Simulation summary

AsNi4Zn3 [Im-3m] by r2SCAN meta-GGA => density ρ 8.91 g/cm³, energy relative to competing phases 68 meV per atom, crystal binding energy relative to isolated atoms 3.43 eV/atom, D(EF) 0.55 per eV per atom
Tl2Cr2O7 [C2/c] by r2SCAN+rVV10 => density ρ 5.87 g/cm³, energy relative to competing phases -3 meV per atom, crystal binding energy relative to isolated atoms 4.57 eV/atom; vs experimental value: Tl2Cr2O7 (P-1): density 5.5 g/cm³
ZrW4C5 [R-3m] by DFT (PBE) => density ρ 13.56 g/cm³, crystal binding energy relative to isolated atoms 8.12 eV/atom, D(EF) 0.20 per eV per atom
Ni4PdPt [P4/mmm] by r2SCAN meta-GGA => density ρ 12.14 g/cm³, energy relative to competing phases 55 meV per atom, crystal binding energy relative to isolated atoms 4.74 eV/atom, D(EF) 1.12 per eV per atom